Calculated properties

With r2SCAN with HSE06 band edges, we obtain for vanadium incorporated on the Be sublattice in zinc-blende BeSe a zero-phonon line energy E_ZPL for capture of an electron by the defect with charge +1 of 1.80 eV, a lattice relaxation energy for electron capture by the +1 charge state of 0.33 eV, a ⟨ħω⟩ (e⁻ capture, initial q = +1) of 47 meV, a lower-bound Huang-Rhys factor for capture of an electron by the defect with charge +1 of 7.1, a classical energy barrier to non-radiative electron capture by the defect in charge state +1 of 1.63 eV and a peak emission energy Eem for electron capture at charge +1 (if radiative) of 1.47 eV.
Calculations on Ba2OTe in P4/nmm with r2SCAN and r2SCAN+rVV10 yield a highest polar LO phonon frequency of 433 cm-1.